Simulation summary

revTPSS run on Co2HgCd (space group Fm-3m, #225) (remark: not the ground state) finished: net moment = 0.00 μB/formula unit
r2SCAN run on Ti2TaB6 (space group P6/mmm, #191) finished: net moment = 0.00 μB/formula unit